v2-sregTM gives Au3CoTi4 (P4/mmm, no. 123) (remark: doubtful; another spin order may be lower) a total magnetic moment of 3.58 μB/formula unit.
revTPSS gives Fe2CoNi (P4/mmm) a total spin moment of 8.01 μB/formula unit.
r2SCAN gives Ru4VTi2Si (P4/mmm, no. 123) a total spin moment of 0.00 μB per formula unit.
r2SCAN predicts that RuFeO4 (I41md, no. 109) has a total magnetization per formula unit of 0.00 μ_B.
LDA gives VHf2SSe5 (P3m1, no. 156) (remark: another spin order may be lower) a magnetic moment of 1.05 μB per formula unit.
HSE06 gives YSc3O6 (Ia-3) a total spin moment of 0.00 μB/formula unit.
r2SCAN+rVV10 predicts that Tl2TeO3 (P21/c) has a magnetic moment per formula unit of 0.00 μB.
PBEsol gives Cu3Nb2Ti2 (P6/mmm, no. 191) a M_tot of 0.00 μB per formula unit.
optB88-vdW predicts that CrPI (P-6m2) (remark: another spin order may be lower) has a total spin moment of 2.99 μB/formula unit.
r2SCAN gives wurtzite copper hydride a total spin moment per formula unit of 0.00 μB.
r2SCAN gives Hf3SiO8 (C2, no. 5) a magnetic moment of 0.00 μB/formula unit.
r2SCAN+rVV10 predicts that BaZr(BO3)2 (barium zirconium borate) (R-3, no. 148) has a M_tot of 0.00 μB per formula unit.